Computed values

CdMg2ZnS4 [P3m1], P3m1 order with 30% unlike pairs | HSE06 hybrid DFT | E − E(P3m1 order, 20% unlike pairs): -0.228 meV/atom